DFT results

## Ga₆N₅P [P3m1]
PBEsol results
cell volume V: 151.3 Å³
number of atoms in the cell: 12

## GaAlO₃ [R3m]
PET-OMat-S+D3(BJ) (machine-learned potential) results
unit cell volume (hexagonal axes): 157.0 Å³
number of atoms in the cell: 15

## CaNb₂Rh₃ [P4/mmm]
r2SCAN results
volume of the unit cell: 105.4 Å³
number of atoms in the cell: 6

## TaVS₅ [Amm2]
PBE results
cell volume (14 atoms): 336.6 Å³